Simulation summary

formula, space group, system, theory, remark, result
Co2NiGa3, P4/mmm, -1% biaxial strain in the (001) plane, rVV10, -, density of states within about 0.2 eV of the Fermi level 0.470 states/eV per atom
Ca2LaY, P4mm, -, PET-OMat-S (machine-learned potential), without LO-TO splitting, highest zone-center phonon frequency 155 cm-1
largely disordered Mg3Nb on amorphous Al2O3 with 4.5 O/nm² between them, -, -, DFT-r2SCAN, a learned potential made the glass, work function of the parted electrode 3.588 eV
L12 Ni₃In, -, -1.2% uniaxial strain along [001], MACE-MPA-0 (machine-learned potential), -, volume 13.0 Å³/atom
orthorhombic TaFeAs, "Pnma, #62", -, DFT-r2SCAN, -, shear modulus 83 GPa
triclinic ordered K₀.₅Na₀.₅SbSe₂, "P1, #1", -, r2SCAN+rVV10, -, formation energy -0.75 eV/atom
hexagonal Ta₂Cr₃Ge, "P6₃/mmc, #194", -, DFT-r2SCAN, -, field gradient Vzz (Ta) -10.8 ×10²¹ V/m²; field gradient's asymmetry (Ta) 0.00; quadrupole coupling size (Ta) 828 MHz; highest NQR line (Ta) 177 MHz; field gradient Vzz (Cr) 5.51 ×10²¹ V/m²; field gradient's asymmetry (Cr) 0.40
cubic K₂NaIrH₆, "Fm-3m, #225", -, r2SCAN shifted to the HSE06 gap+SOC, -, onset of direct absorption at 10 per μm 5.27 eV; direct absorption at 589 nm 0.00 per μm; efficiency of an ideal solar cell 0.5 μm thick by direct absorption 0.0 %
orthorhombic Sr₂P₃, "Pnna, #52", -, DFT-r2SCAN, -, mean Bader basin volume (Sr) 19.1 Å³; mean Bader basin volume (P) 28.3 Å³
Zr2Zn2InGa, P-6m2, -, DFT-r2SCAN, -, absorption of a small sphere in water (400 to 700 nm) 12 μm²/μm³; absorption of a small sphere in water (700 to 1350 nm) 4.8 μm²/μm³
monoclinic MoMn₂P₁₂, "C2/c, #15", -, r2SCAN shifted to the HSE06 gap, -, calculated onset above band gap 0.46 eV; onset of direct absorption at 10 per μm 2.05 eV; direct absorption at 589 nm 14 per μm; efficiency of an ideal solar cell 0.5 μm thick by direct absorption 16.9 %
rhombohedral AlSiS, "R-3m, #166", -, r2SCAN+SOC, "The undoped crystal's own electrons and holes change the coefficient by 10 μV/K or more up to 10¹⁸ per cm³ at 900 K, and the second set's often at heavier doping and lower temperature too. Those values hang on the gap, and on giving electrons and holes the same relaxation time. r2SCAN usually makes a gap too narrow. HSE06 gives these bands a gap of 1.47 eV", "undoped Seebeck coefficient (a, 600 K) 280 μV/K; undoped Seebeck coefficient (a, 900 K) 195 μV/K; undoped Seebeck coefficient (c, 600 K) -1153 μV/K; undoped Seebeck coefficient (c, 900 K) -825 μV/K"